Calculated properties

compound	space group	system	theory	remark	result
Hf4InGaC2	Pmma	-	r2SCAN	-	volume 16.9 Å³/atom
Pb5Ge3O11	P-6	-	r2SCAN	-	nearest neighbours (Ge–O) 1.73 Å; nearest neighbours (Pb–O) 2.19 Å
melt-quenched amorphous HfSiO4	-	electrons trapped by the film itself	HSE06	this method missed its lab check; a learned potential made the glass	standard deviation over sites of the vertical level above valence band (charge -1 to 0) 0.26 eV; standard deviation over sites of the vertical level above valence band (charge -2 to -1) 1.60 eV
C19H11Cl2MnN3	P-1	-	r²SCAN+rVV10	-	magnetic moment 0.14 μB/atom
MnCoPtAl(110)	F-43m	4.2 Å thick layer	PBEsol+DMFT	-	largest lasting moment of a d shell in the paramagnet 3.970 μB; largest instantaneous moment of a d shell 4.054 μB
CoPd3(100)	P4/mmm	top layer a half-occupied layer of Pd, then CoPd	r2SCAN	-	tensile surface stress averaged over directions 0.8 N/m
α-Al2O3	R-3c	Cl on O's site next to Zr on Al's site	HSE06	-	net spin moment (charge +2) 0 μB; net spin moment (charge +1) 1 μB
Rb5O2I	Cmcm	-	r²SCAN+rVV10	-	energy above hull 67 meV/atom; cohesive energy 2.64 eV/atom; density 3.67 g/cm³; formation energy with spin-orbit coupling -1.224 eV/atom
BaIn2Pb2Sb2	R-3m	-	r2SCAN	-	volume 37.6 Å³/atom
C20H20Cl2MnN4O2	P-1	-	r²SCAN+rVV10	-	electrons per atom (filled shells, C 2p) 2.6; band centre from the valence band top (filled shells, C 2p) -6.09 eV; electrons per atom (filled shells, O 2p) 5.1; band centre from the valence band top (filled shells, O 2p) -5.82 eV; electrons per atom (filled shells, Cl 3p) 5.7; band centre from the valence band top (filled shells, Cl 3p) -2.65 eV
EuPtSn	Pnma	-	HSE06	-	calculated band gap 0.00 eV
Sc3RhB7	Cmcm	-	r2SCAN	-	colour CIELAB (L*) 72; colour CIELAB (a*) 0.00; colour CIELAB (b*) 1; colour CIELAB (C*) 1